DFT results

## B1 ScN, temperature: 300, bands: hse06, carriers: holes, doping: 19
perturbation theory (r²SCAN) results
ε∞ (AMSET input): 10.2